First-principles data

compound, space group, method, remark, result
tetragonal Cr4Ir5Zn, P4/mmm, r²SCAN, -, average Bader volume per Cr atom 9.4 Å3; average Bader volume per Ir atom 17.6 Å3; average Bader volume per Zn atom 10.2 Å3
monoclinic C3H4BrCdN3S, P2_1/c, r²SCAN+rVV10, -, energy above the convex hull 236 meV per atom; cohesive energy per atom 4.23 eV atom⁻¹; theoretical density 2.89 g/cm3
(0 0 1)-oriented orthorhombic Fe14GaAl surface, Cmmm, r²SCAN, -, surface energy 2.15 J/m^2
tetragonal YSi2(103)/M-GdNbO4(010) contact, -, r²SCAN+rVV10 with HSE06 band edges, this method failed a lab check: a barrier's change between two metals on one substrate; 4f levels left out, electron barrier height 0.79 eV; hole barrier height 4.39 eV